compound & space group & theory & unit cell volume [Å³] & number of formula units Z \\
\hline
NaLiTiO$_3$ (sodium lithium titanium oxide) & No. 12 & HSE06 & 237.6 & 4 \\